{"formula": "hexagonal Hf2N2S", "sg": "P63/mmc, hexagonal", "xc": "r²SCAN", "total spin moment per formula unit [μB]": 0.00}
{"formula": "tetragonal La2CoFeO6", "sg": "P4/mmm, tetragonal", "xc": "vdW-DF-cx", "remark": "another spin order may be lower", "net magnetic moment [μB per formula unit]": 4.57}
{"formula": "cubic NiRhAl2", "sg": "Fm-3m, cubic", "xc": "r2SCAN+rVV10", "magnetic moment [μB per formula unit]": 0.00}
{"formula": "cubic SrRh2", "sg": "Fd-3m, cubic", "xc": "r²SCAN", "magnetic moment [μB/formula unit]": 0.53}
{"formula": "trigonal LiSrVF6", "sg": "P-31c, trigonal", "xc": "r²SCAN", "remark": "the magnetic order is undecided", "magnetic moment [μB/formula unit]": 2.00}
{"formula": "monoclinic Na2AgF4", "sg": "P21/c, monoclinic", "xc": "r²SCAN", "remark": "the magnetic order is undecided", "net magnetisation [μB per formula unit]": 1.00}
{"formula": "tetragonal Zr2As3Se", "sg": "P4mm, tetragonal", "xc": "GGA-PBEsol", "net magnetic moment [μB/formula unit]": 0.00}
{"formula": "BaYCuFeO5", "sg": "P4mm", "xc": "r²SCAN", "magnetic moment [μB per formula unit]": 0.00}
{"formula": "orthorhombic KFeBO3", "sg": "P212121, orthorhombic", "xc": "r²SCAN", "total spin moment [μB/formula unit]": 0.00}
{"formula": "Ga4AlAs5", "sg": "I-4m2", "xc": "r²SCAN", "magnetic moment per formula unit [μB]": 0.00}
{"formula": "monoclinic LiFeGe2O6", "sg": "C2/c, monoclinic", "xc": "r2SCAN+U", "magnetic moment [μB per formula unit]": 0.00}
{"formula": "Pa(BH4)3", "sg": "Fm-3c", "xc": "r²SCAN", "M_tot per f.u. [μ_B]": 2.00}
{"formula": "chalcopyrite ZnGeSb2", "sg": "I-42d, tetragonal", "xc": "r²SCAN", "total magnetic moment [μB/formula unit]": 0.00}
{"formula": "monoclinic Cu11Mn13O32", "sg": "C2/m, monoclinic", "xc": "r2SCAN+U", "magnetic moment [μB per formula unit]": 38.00}
{"formula": "tetragonal LiFeHfO4", "sg": "I-4m2, tetragonal", "xc": "GGA-PBE", "net moment [μB/formula unit]": 0.00}
{"formula": "monoclinic MnCdV2O7", "sg": "C2, monoclinic", "xc": "r²SCAN", "remark": "not the ground state", "total spin moment per formula unit [μB]": 5.00}
{"formula": "tetragonal ErIrSi3", "sg": "I4mm, tetragonal", "xc": "PBEsol+SOC", "remark": "other calculations of this phase find no net moment", "net magnetic moment [μB/formula unit]": 2.38}
{"formula": "GdPd3", "sg": "Pm-3m", "xc": "r2SCAN+rVV10", "remark": "in its own antiferromagnetic order", "net moment per formula unit [μB]": 0.00}
{"formula": "Mn2Rh3Sb", "sg": "P-3m1", "xc": "mBEEF", "total magnetic moment per formula unit [μB]": 9.99}
{"formula": "Cu2Be7SnTe10", "sg": "P-421m", "xc": "r²SCAN", "net magnetic moment [μB per formula unit]": 0.00}
{"formula": "Au3TlGe", "sg": "P4mm", "xc": "GGA-PBE", "magnetic moment [μB per formula unit]": 0.00}
{"formula": "rhombohedral Ba2CoB6O12", "sg": "R-3, rhombohedral", "xc": "PBE+U", "magnetic moment [μB/formula unit]": 3.00}
{"formula": "rhombohedral Zn3BeTe4", "sg": "R3m, rhombohedral", "xc": "r2SCAN+rVV10", "net magnetisation [μB per formula unit]": 0.00}
{"formula": "Y2Co7", "sg": "R-3m", "xc": "r²SCAN", "total spin moment [μB per formula unit]": 10.22}